According to GW (G0W0@PBE), Y2AlN3 (P-3m1, trigonal) has a calculated smallest valence-to-conduction band gap at the same k-point of 2.140 eV.
According to AM05, Zr2RuN (P6_3/mmc, hexagonal) (cell parameters taken from Zr2RuC) has a density of states within about 0.2 eV of the Fermi energy of 0.418 states/eV per atom.
At the HSEsol level, YScGeSiO7 (P1, triclinic) shows a calculated band-gap energy of 6.3 eV.
At the optB86b-vdW level, B2NAs (P-4m2) (-1% biaxial strain in the (001) plane) shows an average volume per atom of 9 Å^3/atom.
According to DFT-PBEsol, CaNi2Si2 (I4/mmm) (remark: without LO-TO splitting) has an ω_max(Γ) of 361 cm-1.
At the VASP (PBE+U) level, AlN containing the Na–O defect complex shows a trap energy measured from the top of the valence band of 1.612 eV, a log₁₀ C_p of -9.57 cm³/s, a DLTS peak position of 809 K and a radiative electron capture coefficient of 0.178 10⁻¹³ cm³/s.
At the DFT-PBEsol level, Na2O (Fm-3m) shows a lowest zone-centre optic mode frequency (negative when imaginary) of 239.2 cm-1, an average lattice thermal conductivity at 300 K of 8.055 W/(m·K) and an average κ_L at 300 K (isotopically pure) of 8.056 W/(m·K).
According to r²SCAN+rVV10 with independent particles and HSE06's gap, 6H-Ba3SrTa2O9 (gap: HSE06, wavelength: 589, thickness: 500) has a spread of the absorption onset energy E_onset between polarisations of 0.20 eV, an optical absorption coefficient α at 589 nm of 0.00 per μm, an electronic contribution to the relative permittivity at the independent-particle level of 3.72 and an Abbe number (ν_d) of 41.4.
According to PBEsol+DMFT at 600 K with a fixed double counting, paramagnetic, Ti2FeRh (Fm-3m, cubic) (double counting: fixed, kelvin: 600) has a DMFT bandgap E_g in the PM phase of 0.0 eV, a correlation-induced mass enhancement calculated with DMFT of 1.5, an electronic specific heat coefficient γ per formula unit from dynamical mean-field theory of 15.7 mJ/(mol K²), a largest long-time local moment (z component, paramagnetic DMFT) of 0.6 μB and a maximum DMFT instantaneous local moment √⟨m_z²⟩ of 1.82 μB.
According to DFT-PBEsol, a 2D form of ordered W0.5Mo0.5S2 (in-plane strain: +1.5%, biaxial) has a hole effective mass (harmonic mean over directions) of 2.569 mₑ, a strain energy per atom of 6.541 meV/atom and a mean in-plane 2D stress (positive = tensile) of 2.537 N/m.
According to r²SCAN+rVV10, BaReO3Cl3 (Cc) has a calculated band-gap energy of 2.8 eV.
According to DFT-r2SCAN, TaRhCo2 (P4/mmm) has a density of states within about 0.2 eV of the Fermi energy of 0.642 states/eV per atom, a mean carrier speed at the Fermi energy of 3.569 10⁵ m/s, a Hill-averaged shear modulus G_H of 154.3 GPa, a VRH Young's modulus of 389.7 GPa, a C11 of 431.8 GPa and a C12 of 213.2 GPa.
According to DFT-r2SCAN, LiBaMnAs2 (I-4m2, tetragonal) has a spontaneous volume magnetostriction ω_s relative to the non-magnetic state of 8.57 % and a magnetic deformation parameter (Σ_M) of 2.20 %.
According to HSE06+D3, RbTcF5 (P4/mmm, tetragonal) has a magnetization M of 0.0 μ_B/atom.
At the DFT-r2SCAN level, La2Bi2Ti3O12 (Fmm2, orthorhombic) shows an average volume per atom of 13 Å^3/atom.
According to PET-OMat-S (machine-learned potential), InGaAsBi (R3m, rhombohedral) has a Hill-averaged shear modulus G_H of 22.61 GPa, a VRH Young's modulus of 57.24 GPa, a C11 of 76.23 GPa, a C12 of 28.29 GPa, a C13 of 18.57 GPa and a C33 of 83.36 GPa.
At the LDA (VWN) level, ordered In0.5Al0.5N (R-3m, rhombohedral) (remark: doubtful) shows a hole effective mass (harmonic mean over directions) of 0.701 mₑ.
According to DFT-r2SCAN, Th3HgN (Pm-3m, cubic) has a decomposition energy (negative if stable) of 65 meV/atom and a total density of states (TDOS) at E_F of 0.88 per eV per atom.
At the DFT-r2SCAN level, elpasolite Cs2NaScF6 (remark: doubtful: it includes the strain energy of another functional's geometry) shows a formation enthalpy of -3.6 eV atom⁻¹.
According to DFT-r2SCAN, ThMn2B6 (Immm, orthorhombic) has a theoretical density of 7.97 g/cc, an E_coh of 6.06 eV atom⁻¹ and a total density of states (TDOS) at E_F of 0.20 per eV per atom.
At the VASP (PBE, full mesh) level, a Si layer (4 µm, 6×10^14 cm^-3 doping) with Te–Sn defect pairs shows a first defect level above the valence band maximum of 0.551 eV, a depth of the last level below the conduction band edge of 0.334 eV and a log10 of the dark current per unit area of -17.3 A/cm².
At the r²SCAN+rVV10 level, HfOS (P4/nmm, tetragonal) shows an electron DOS mass of 0.41 mₑ, a m*_e along the lightest axis of 0.32 mₑ, a heaviest principal electron mass of 0.72 mₑ, a CB to CB+1 separation ΔE at the CBM k-point of 1.22 eV, a density of states effective mass of holes m_dh of 1.22 mₑ and a lowest hole effective mass in any crystal direction of 0.53 mₑ.
At the DFT-r2SCAN level, AuThN (I4_1/amd, tetragonal) shows a theoretical density of 11.47 g/cc and an E_coh of 6.08 eV atom⁻¹.
According to WC, Zn substituting for Pd in Ag4PdCuSn2 (Pm) (1 in 4) (remark: doubtful: it includes the strain energy of another functional's geometry) has a substitution energy E_sub of 0.7 eV.